Simulation summary

post-perovskite CaPtO3
functional: rVV10
single-crystal elastic constant C33: 296 GPa
single-crystal elastic constant C44: 64.9 GPa
single-crystal elastic constant C66: 79.2 GPa